{"compound": "monoclinic CaAg(CO3)2", "space_group": "C2/c, No. 15", "method": "r2SCAN shifted to the HSE06 gap", "refractive index n_b at 589 nm": 1.49, "refractive index at 589 nm for light polarized at 11° to a": 2.28, "refractive index at 589 nm at 29° to the c axis": 3.83}
{"compound": "triclinic C15H12FN3O2", "space_group": "P-1, No. 2", "method": "r2SCAN+rVV10 shifted to the HSE06 gap", "refractive index at 589 nm for light polarized at 52° to a": 1.58, "refractive index at 589 nm at 34° to the c axis": 1.98, "index of refraction at 37° to the b-axis for a wavelength of 589 nm": 2.01}